Calculated properties

## TaV$_{2}$C$_{3}$ (space group P$\bar{6}$m2, No. 187)
SevenNet-l3i5 (machine-learned potential) results
cell volume V (Z = 2): 118.2 Å³

## Y7B3 (space group P21/m)
r2SCAN results
cell volume V (Z = 4): 978.8 Å³

## Na$_{2}$PbUSe$_{4}$ (space group P2/m, No. 10)
r2SCAN+rVV10 results
cell volume V (Z = 1): 214.4 Å³

## LiGe2(AsO4)3 (space group R-3c)
r2SCAN+rVV10 results
cell volume V (hexagonal axes, 108 atoms): 1338 Å³
volume per atom: 12.39 Å³

## K$_{2}$WCl$_{6}$ (potassium hexachlorotungstate(IV)) (space group Fm$\bar{3}$m, No. 225)
r2SCAN results
cell volume V (36 atoms): 940.7 Å³
volume per atom: 26.13 Å³

## Sc$_{2}$TaFe (space group Imm2, No. 44)
PET-OMat-S (machine-learned potential) results
cell volume V (8 atoms): 147.2 Å³

## BaSr2Si3O9 (space group R3m)
SevenNet-l3i5+D3(BJ) (machine-learned potential) results
cell volume V (hexagonal axes, 45 atoms): 499.2 Å³

## Cs$_{2}$BaF$_{4}$ (space group I$\bar{4}$2d, No. 122)
HSE06 results
cell volume V (28 atoms): 625.5 Å³

## CuAgGe$_{4}$P$_{6}$ (space group Cm, No. 8)
PBEsol results
cell volume V: 475.7 Å³
number of formula units Z: 2

## Sc$_{3}$MoO$_{7}$ (space group C222$_{1}$, No. 20)
r2SCAN+U results
cell volume V: 501.6 Å³
number of atoms in the cell: 44
volume per atom: 11.40 Å³

## ZrOSe (space group P4/nmm, No. 129)
PET-OMAD-S (machine-learned potential) results
cell volume V (Z = 2): 87.67 Å³
volume per atom: 14.61 Å³

## L10 NiPt (space group P4/mmm)
AM05 results
cell volume V: 25.48 Å³
number of atoms in the cell: 2
volume per atom: 12.74 Å³

## TiNbSe4 (space group P2/m)
rVV10 results
cell volume V (6 atoms): 135.4 Å³

## PdSiS (space group Pca2$_{1}$, No. 29)
r2SCAN+rVV10 results
cell volume V: 195.4 Å³
number of formula units Z: 4
volume per atom: 16.28 Å³

## Nb$_{3}$Mo$_{3}$PbGe (space group R3, No. 146)
r2SCAN results
cell volume V (hexagonal axes): 408.1 Å³
number of formula units Z: 3

## In2Al6As7P (space group P3m1)
r2SCAN results
cell volume V: 382.1 Å³
number of atoms in the cell: 16
volume per atom: 23.88 Å³

## Na$_{2}$H$_{2}$NCl (space group Pm, No. 6)
PBE results
cell volume V: 84.61 Å³
number of formula units Z: 1

## Mg3PCl3 (space group Pm-3m)
r2SCAN results
cell volume V (7 atoms): 141.7 Å³

## NbNiCuAl (space group F$\bar{4}$3m, No. 216)
PBEsol results
cell volume V (Z = 4): 213.9 Å³

## CdZnSn$_{2}$GeTe$_{5}$ (space group R3m, No. 160)
r2SCANh results
cell volume V (hexagonal axes, 30 atoms): 945.0 Å³

## LiAl(CN$_{2}$)$_{2}$ (space group Pnnm, No. 58)
r2SCAN+D4 results
cell volume V (16 atoms): 155.2 Å³

## LuIn$_{3}$C$_{3}$ (space group P6$_{3}$/mmc, No. 194)
HSE06 results
cell volume V (14 atoms): 222.4 Å³
volume per atom: 15.89 Å³

## W$_{2}$AlPt (space group Pmmm, No. 47)
r2SCAN-L results
cell volume V: 61.76 Å³
number of formula units Z: 1

## TiNbCo5Al (space group Pmm2)
PET-OMat-S (machine-learned potential) results
cell volume V: 98.19 Å³
number of formula units Z: 1